Computed values

Co₃Ni(100) surface [Pmmn, no. 59], thickness t = 4.0 Å
functional: PBEsol+DMFT
electronic heat capacity coefficient γ: 88.52 mJ/(mol K²)

NbCo₂Pt [Fm-3m, no. 225]
functional: PBEsol+DMFT
electronic heat capacity coefficient γ: 40.84 mJ/(mol K²)